Simulation summary

rev-vdW-DF2 gives Nb2SiTe4 (P21/c) a unit cell volume (Z = 2) of 361.9 Å³.
r2SCAN+rVV10 predicts that Cs2SiH2Br4 (P4/mmm) has a conventional cell volume (9 atoms) of 291.2 Å³.
BEEF-vdW gives orthorhombic CuFe2S3 a conventional cell volume of 451.7 Å³ and a number of atoms in the cell of 24.
r2SCAN predicts that In2Al8P5As5 (Cm) has a unit cell volume (40 atoms) of 903.5 Å³.
rSCAN gives rock-salt muriate of potash a cell volume (8 atoms) of 247.1 Å³ and a volume per atom of 30.89 Å³.
PBE gives Hf1 K2 P2 (Ibam, No. 72) a volume of the conventional unit cell of 641.2 Å³ and a number of formula units Z of 4.
r2SCAN gives As2 P1 S3 Y6 (C2/m, No. 12) a conventional cell volume of 543.8 Å³ and a number of atoms in the cell of 24.
r2SCAN predicts that Ir1 La1 (C2/m, No. 12) has a cell volume V of 247.9 Å³ and a number of formula units Z of 4.
PET-OMat-S (machine-learned potential) gives Heusler MnFe2Al (Fm-3m) (remark: not the ground state) a conventional cell volume of 183.5 Å³ and a number of formula units Z of 4.
PBE predicts that Ta5Al2C3 (R-3m) has a volume of the conventional unit cell (hexagonal axes, Z = 3) of 415.2 Å³ and a volume per atom of 13.84 Å³.
r2SCAN gives Eu1 O8 P2 Tc1 (C2/m, No. 12) a unit cell volume of 305.8 Å³ and a number of formula units Z of 2.
rev-vdW-DF2 gives Cs3 Cu1 Li2 S2 Se1 (Pmmn, No. 59) a conventional cell volume (Z = 2) of 465.7 Å³.
rev-vdW-DF2 gives Bi2 Po2 Te1 (R-3m, No. 166) a unit cell volume (hexagonal axes, Z = 3) of 544.4 Å³ and a volume per atom of 36.29 Å³.
r2SCAN gives B4 Mn3 (Immm, No. 71) a unit cell volume of 113.8 Å³ and a number of formula units Z of 2.
PBEsol predicts that Co2 Pd1 (Immm, No. 71) has a conventional cell volume (Z = 2) of 71.68 Å³.
r2SCAN gives Se1 Te2 Ti3 (R32, No. 155) a unit cell volume (hexagonal axes) of 359.0 Å³ and a number of formula units Z of 3.